Simulation summary

r2SCAN+rVV10 predicts that ordered Sr₀.₅Ca₀.₅PbBr₄ [P2/m, No. 10] has an average Bader volume of Sr of 19.7 Å³, an average Bader volume of Ca of 13.9 Å³, an average Bader volume of Pb of 25.3 Å³ and an average Bader volume of Br of 41.7 Å³. r²SCAN predicts that ordered SrZr₀.₅Ti₀.₅O₃ [P4mm, No. 99] has an average Bader volume of Sr of 16.6 Å³, an average Bader volume of Zr of 9.6 Å³, an average Bader volume of Ti of 6.9 Å³ and an average Bader volume of O of 13.7 Å³. r2SCAN+rVV10 predicts that NiSe₄S₂Br₂ [P-1, No. 2] has an average Bader volume of Ni of 13.2 Å³, an average Bader volume of Se of 24.6 Å³, an average Bader volume of S of 25.1 Å³ and an average Bader volume of Br of 31.2 Å³. r²SCAN gives Hf₈AgZn₃ [P4/mmm, No. 123] an average Bader volume of Hf of 18.4 Å³, an average Bader volume of Ag of 23.4 Å³ and an average Bader volume of Zn of 20.2 Å³. r²SCAN gives Sc₄Pd₇Ge₆ [Im-3m, No. 229] an average Bader volume of Sc of 11.1 Å³, an average Bader volume of Pd of 18.6 Å³ and an average Bader volume of Ge of 18.0 Å³. r²SCAN gives Pt₃Sb₂ [P-3m1, No. 164] an average Bader volume of Pt of 20.5 Å³ and an average Bader volume of Sb of 19.3 Å³. r²SCAN predicts that EuCu2SiS4 [I-42m] has an average Bader volume of Eu of 20.0 Å³, an average Bader volume of Cu of 14.6 Å³, an average Bader volume of Si of 5.5 Å³ and an average Bader volume of S of 25.0 Å³. r2SCAN+rVV10 gives Y₆FeBr₁₀ [P-1, No. 2] an average Bader volume of Y of 16.5 Å³, an average Bader volume of Fe of 30.7 Å³ and an average Bader volume of Br of 37.9 Å³. r²SCAN gives KSc(SeO₄)₂ [C2/m, No. 12] an average Bader volume of K of 20.7 Å³, an average Bader volume of Sc of 8.4 Å³, an average Bader volume of Se of 8.4 Å³ and an average Bader volume of O of 17.3 Å³. r²SCAN gives Sc6AlP2Se3 [C2/m] an average Bader volume of Sc of 11.5 Å³, an average Bader volume of Al of 29.7 Å³, an average Bader volume of P of 28.0 Å³ and an average Bader volume of Se of 29.3 Å³. r²SCAN predicts that MgAu₃Zn₃ [R-3, No. 148] has an average Bader volume of Mg of 6.1 Å³, an average Bader volume of Au of 23.7 Å³ and an average Bader volume of Zn of 14.5 Å³. r2SCAN+rVV10 predicts that Cd(NH₂)I [Pmma, No. 51] has an average Bader volume of Cd of 18.8 Å³, an average Bader volume of N of 16.4 Å³, an average Bader volume of H of 4.4 Å³ and an average Bader volume of I of 47.9 Å³. r2SCAN+rVV10 gives K₂SnAs₂S₆ [P-3, No. 147] an average Bader volume of K of 21.0 Å³, an average Bader volume of Sn of 14.8 Å³, an average Bader volume of As of 19.9 Å³ and an average Bader volume of S of 30.1 Å³. r²SCAN predicts that SrLaRh2O6 [Pmn21] has an average Bader volume of Sr of 14.9 Å³, an average Bader volume of La of 17.2 Å³, an average Bader volume of Rh of 11.2 Å³ and an average Bader volume of O of 11.4 Å³. r²SCAN gives ordered PbZr₀.₅Ti₀.₅O₃ [P4mm, No. 99] an average Bader volume of Pb of 20.4 Å³, an average Bader volume of Zr of 10.3 Å³, an average Bader volume of Ti of 7.1 Å³ and an average Bader volume of O of 13.1 Å³. r²SCAN predicts that ordered Mg₀.₅Zn₀.₅Cu₂Al [P4/mmm, No. 123] has an average Bader volume of Mg of 5.2 Å³, an average Bader volume of Cu of 17.2 Å³, an average Bader volume of Zn of 12.4 Å³ and an average Bader volume of Al of 9.8 Å³. r²SCAN gives Cu₂TiSn [P4/mmm, No. 123] an average Bader volume of Cu of 14.9 Å³, an average Bader volume of Ti of 10.9 Å³ and an average Bader volume of Sn of 20.7 Å³. r²SCAN predicts that Mg₈NiPt₂ [Immm, No. 71] has an average Bader volume of Mg of 7.0 Å³, an average Bader volume of Ni of 45.8 Å³ and an average Bader volume of Pt of 47.5 Å³. r²SCAN gives Nb₆MoPt [Pm-3, No. 200] an average Bader volume of Nb of 15.9 Å³, an average Bader volume of Mo of 20.6 Å³ and an average Bader volume of Pt of 23.9 Å³. r²SCAN predicts that La₂CoInGa [P4/mmm, No. 123] has an average Bader volume of La of 24.5 Å³, an average Bader volume of Co of 16.9 Å³, an average Bader volume of In of 38.2 Å³ and an average Bader volume of Ga of 24.4 Å³. r²SCAN predicts that ordered MgCuSb₀.₅As₀.₅ [Pm, No. 6] has an average Bader volume of Mg of 6.2 Å³, an average Bader volume of Cu of 17.9 Å³, an average Bader volume of Sb of 33.0 Å³ and an average Bader volume of As of 28.9 Å³. r²SCAN predicts that SrAu₄Te [F-43m, No. 216] has an average Bader volume of Sr of 17.4 Å³, an average Bader volume of Au of 21.2 Å³ and an average Bader volume of Te of 29.4 Å³. r²SCAN predicts that CeS [Fm-3m, No. 225] has an average Bader volume of Ce of 21.7 Å³ and an average Bader volume of S of 27.3 Å³. r²SCAN predicts that BaAgF₄ [C2/c, No. 15] has an average Bader volume of Ag of 16.2 Å³, an average Bader volume of Ba of 23.8 Å³ and an average Bader volume of F of 14.5 Å³.